compound; symmetry; method; result
ordered Ge0.25Si0.75C; Pm, monoclinic; GFN1-xTB (tight binding); cell volume V (8 atoms) 120.3 Å³
Fe3CoNi2Ge3; Amm2, orthorhombic; SevenNet-l3i5 (machine-learned potential); cell volume V (18 atoms) 225.0 Å³
B19 TiPt; Pmma; r²SCAN; "cell volume V (4 atoms) 61.84 Å³; volume per atom 15.46 Å³"
CaYPt2Cd; C2, monoclinic; PBEsol; "cell volume V (Z = 2) 213.4 Å³; volume per atom 21.34 Å³"